[r2SCAN meta-GGA] YSc₂Ni₂ in Cmc2₁, No. 36: bulk modulus K = 83 GPa
[r2SCAN+rVV10] Cs₂AgIn₃Te₆ in C2/c, No. 15: bulk modulus K = 23 GPa
[r2SCAN meta-GGA] TaNb₃Mn₄ in P4/mmm, No. 123: bulk modulus K = 238 GPa
[PET-OMAD-S (machine-learned potential)] Y₂CSe in P6₃/mmc, No. 194: bulk modulus K = 100 GPa